DFT results

## GaGeSb (space group R-3m, No. 166)
r²SCAN results
lowest zone-center optical phonon frequency (negative if imaginary): 43.80 cm^-1

## Y3Cu3Al8 (space group Immm)
r²SCAN results
unscreened Drude plasma energy: 3.43 eV
unscreened plasma energy (minimum over polarisation directions): 2.68 eV
lowest plasmon energy ħω_pl: 14.33 eV
α_s (opaque sample): 42 %
T_lum (film thickness 10 nm): 18 %
hyperbolic bandwidth: 0.00 eV

## BaCuAs (space group Cmcm, No. 63)
optB86b-vdW results
DOS near E_F (about ±0.4 eV): 0.088 states/eV per atom

## KLi4Ag3F12 (space group Im-3)
r²SCAN results
imaginary part of the interband dielectric function at 0.5 eV: 0.00
imaginary part of the interband dielectric function at 0.75 eV: 0.00
imaginary part of the interband dielectric function at 1 eV: 0.00
imaginary part of the interband dielectric function at 1.25 eV: 0.17
imaginary part of the interband dielectric function at 1.5 eV: 0.05
imaginary part of the interband dielectric function at 2 eV: 0.50

## Y2GeI2 (space group R-3m, No. 166)
r2SCAN+rVV10 results
Bader volume averaged over Y sites: 16.4 Å^3
Bader volume averaged over Ge sites: 36.0 Å^3
Bader volume averaged over I sites: 46.6 Å^3

## ScAgF4 (space group P4/mmm, No. 123)
r2SCAN+D3(BJ)-ATM results
ΔH_f: -3.2 eV atom⁻¹

## Ac2O2Te (space group I4/mmm, No. 139)
HSE06 results
calculated minimum vertical gap between the valence and conduction bands: 3.07 eV
calculated E_gap with SO coupling: 2.63 eV
calculated E_g^dir (with SOC): 2.69 eV

## CaScSi3O8(OH) (space group P-1)
r²SCAN results
dE_g/dP: 38.2 meV/GPa
calculated ∂E_g/∂(ln V): -3.18 eV
calculated logarithmic volume derivative of the minimum direct bandgap: -3.61 eV
B: 83.4 GPa